Bi2GeO5 (Cm) by r²SCAN → gap slope with pressure 47.3 meV/GPa, calculated gap slope with log volume -1.70 eV, calculated least direct gap slope with log volume 0.56 eV, hydrostatic bulk modulus 35.9 GPa